- orthorhombic Na₄ZnWN₄ [I222]: the study of doping limits (r2SCAN, against HSE06's band edges) EF − EV at the p-type doping limit 0.82 eV, depth of the n-type pinning level below the bottom of the conduction band 0.46 eV, min(n-type doping limit below CBM, p-type doping limit above VBM) 0.46 eV
- Hg3Cd5P16 [P1]: the study of doping limits (r2SCAN+rVV10, against HSE06's band edges) EF − EV at the p-type doping limit -1.11 eV, depth of the n-type pinning level below the bottom of the conduction band 0.21 eV
- rhombohedral SnSi₂N₄ [R3̄]: the study of doping limits (r2SCAN, against HSE06's band edges) EF − EV at the p-type doping limit 0.53 eV, depth of the n-type pinning level below the bottom of the conduction band -0.01 eV
- rhombohedral Mg₂GaSbO₆ [R3]: the study of doping limits (r2SCAN, against HSE06's band edges) EF − EV at the p-type doping limit 2.15 eV, depth of the n-type pinning level below the bottom of the conduction band 1.49 eV
- wurtzite boron monophosphide [P6₃mc]: the study of doping limits (r2SCAN+rVV10, against HSE06's band edges) EF − EV at the p-type doping limit -1.20 eV, depth of the n-type pinning level below the bottom of the conduction band -0.84 eV